ZrV<sub>4</sub>B<sub>2</sub> (Cmmm)
functional: r2SCAN
size of the B NMR quadrupolar coupling C<sub>Q</sub>: 0.492 MHz
highest ν<sub>NQR</sub>(B): 0.246 MHz